First-principles data

BaPd4CuPb3 [#63] / r2SCAN meta-GGA / ρ: 10.14 g/cm^3 / energy above the convex hull of competing phases: 75 meV per atom / cohesive energy per atom: 3.78 eV atom⁻¹ / D(E_F): 0.47 per eV per atom
Rb4BaAs2 [#62] / r2SCAN+rVV10 / ρ: 3.76 g/cm^3 / energy above the convex hull of competing phases: 13 meV per atom / cohesive energy per atom: 2.32 eV atom⁻¹
CsPaO3 [#63] / r2SCAN+rVV10 / ρ: 6.89 g/cm^3 / cohesive energy per atom: 6.49 eV atom⁻¹
Bi2HBO5 [#8] / r2SCAN meta-GGA / ρ: 7.27 g/cm^3 / energy above the convex hull of competing phases: 58 meV per atom / cohesive energy per atom: 4.62 eV atom⁻¹
Na2TiO3 [#44] / r2SCAN+rVV10 / ρ: 3.44 g/cm^3 / energy above the convex hull of competing phases: 32 meV per atom / cohesive energy per atom: 5.29 eV atom⁻¹; vs lab value: Na2TiO3 (phase not stated): density = 3.19 g/cm³
MgRh2O6 [#136] / r2SCAN meta-GGA / ρ: 5.79 g/cm^3 / cohesive energy per atom: 4.49 eV atom⁻¹ / D(E_F): 0.352 per eV per atom
Li2SiTeO6 [P-31c] / r2SCAN+rVV10 / ρ: 4.57 g/cm^3 / energy above the convex hull of competing phases: 5 meV per atom / cohesive energy per atom: 4.89 eV atom⁻¹
L12 FePd3 [#221] / r2SCAN meta-GGA / ρ: 10.83 g/cm^3 / cohesive energy per atom: 4.40 eV atom⁻¹ / D(E_F): 0.46 per eV per atom